Computed values

calcium nickel arsenide (CaNi₂As₂) (I4/mmm, tetragonal) was studied in DFT (r2SCAN), where its formation energy per atom equals -0.73 eV atom⁻¹.
Zr2Nb2C3 (R-3m) was studied in DFT (r2SCAN), where its formation energy per atom equals -0.82 eV atom⁻¹.